Simulation summary

AuIn3O6 (P-1) was studied in DFT (r2SCAN), where its E above hull equals 31 meV/atom, its cohesive energy E_c equals 4.17 eV per atom, its mass density equals 8.56 g cm⁻³ and its spin-orbit-corrected formation energy per atom equals -1.411 eV per atom. Li4MnV3(PO4)4 (Pm) was studied in r2SCAN+U, where its E above hull equals 10 meV/atom and its mass density equals 3.47 g cm⁻³. CdFeI4 (I-4) was studied in r2SCAN+U+rVV10, where its E above hull equals 39 meV/atom, its mass density equals 4.78 g cm⁻³ and its spin-orbit-corrected formation energy per atom equals -0.516 eV per atom. Within DFT (r2SCAN), Rb2GeB4O9 (P21) is found to have an E above hull of 0.0 meV/atom, a cohesive energy E_c of 5.91 eV per atom and a mass density of 3.28 g cm⁻³. Hf2N2Se (P-3m1) was studied in DFT (r2SCAN), where its E above hull equals 14 meV/atom, its cohesive energy E_c equals 6.85 eV per atom, its mass density equals 10.29 g cm⁻³ and its spin-orbit-corrected formation energy per atom equals -1.875 eV per atom. Within r2SCAN+rVV10, C10H19NO (P21) is found to have an E above hull of 74 meV/atom, a cohesive energy E_c of 4.39 eV per atom and a mass density of 1.21 g cm⁻³. Within r2SCAN+U, RbPuSnI6 (P312) is found to have an E above hull of 10 meV/atom and a mass density of 4.45 g cm⁻³. Ir(SH)S (R3m) was studied in r2SCAN+rVV10, where its E above hull equals 52 meV/atom, its cohesive energy E_c equals 4.37 eV per atom, its mass density equals 6.54 g cm⁻³ and its spin-orbit-corrected formation energy per atom equals -0.347 eV per atom.